Simulation summary

Within DFT-r2SCAN, AlWO4 (space group P-1) is found to have a unit cell volume (12 atoms) of 117.8 Å³ and a volume per atom of 9.820 Å³.

B2 YZn was studied in WC, where its volume of the conventional unit cell equals 43.71 Å³ and its number of formula units Z equals 1.

orthorhombic AlMo (space group Cmcm) was studied in DFT-HSE06, where its conventional cell volume equals 119.6 Å³ and its number of formula units Z equals 4.

Within PBE+U, monoclinic Al2Re3Gd2B4 (space group C2/c) is found to have a conventional cell volume of 630.5 Å³ and a number of atoms in the cell of 44.

Co5Ir (space group C2/m) was studied in DFT-r2SCAN (remark: doubtful), where its conventional cell volume (12 atoms) equals 139.9 Å³.

monoclinic Fe4Li3SbO8 (space group C2/m) was studied in PBE+U, where its conventional cell volume equals 332.2 Å³ and its number of formula units Z equals 2.

Within DFT-PBEsol, double perovskite CaHe2ZrF6 is found to have a unit-cell volume of 619.2 Å³, a number of formula units Z of 4 and a volume per atom of 15.48 Å³.

Ti3SeS2 (space group Cm) was studied in DFT-PBEsol, where its cell volume V (12 atoms) equals 180.5 Å³ and its volume per atom equals 15.04 Å³.

tetragonal PbF2 (space group I-42m) was studied in r²SCAN+rVV10, where its volume of the unit cell equals 372.5 Å³ and its number of atoms in the cell equals 24.

triclinic Al8Ga8MnCdMg6O32 (space group P1) was studied in DFT-r2SCAN, where its conventional cell volume (Z = 1) equals 551.6 Å³ and its volume per atom equals 9.850 Å³.

Within r²SCAN+U, triclinic CoMoO3(SeO3)·H2O (space group P-1) is found to have a unit cell volume of 271.4 Å³ and a number of atoms in the cell of 24.

triclinic Sn4Cd4O11 (space group P1) was studied in DFT-r2SCAN, where its unit cell volume (19 atoms) equals 245.9 Å³ and its volume per atom equals 12.94 Å³.

Within DFT (LDA), trigonal AlGa2PAs2 (space group P3m1) is found to have a unit cell volume of 128.0 Å³ and a number of formula units Z of 1.

Within PET-OMAD-S (machine-learned potential), rhombohedral ReMo (space group R-3m) is found to have a conventional cell volume (hexagonal axes, 6 atoms) of 90.27 Å³.

NaLi2Sb (space group Fm-3m) was studied in DFT-PBE, where its cell volume (16 atoms) equals 319.7 Å³ and its volume per atom equals 19.98 Å³.

Within DFT-r2SCAN, orthorhombic Al2In2Sr3 (space group Immm) is found to have a cell volume V of 456.7 Å³, a number of formula units Z of 2 and a volume per atom of 32.62 Å³.